tetragonal ZrRuPdSi2 (space group I-4m2, tetragonal) by PBEsol+DMFT -> γel 5.400 mJ/(mol K²)
tetragonal Co4Pt5 (space group I4/mmm, tetragonal) by PBEsol+DMFT -> γel 130.41 mJ/(mol K²)
hexagonal CoPd (space group P-6m2, hexagonal) by PBEsol+DMFT -> γel 75.80 mJ/(mol K²)
CoNiInSb (space group P21), (100) surface, 9.7 Å film by PBEsol+DMFT -> γel 15.476 mJ/(mol K²)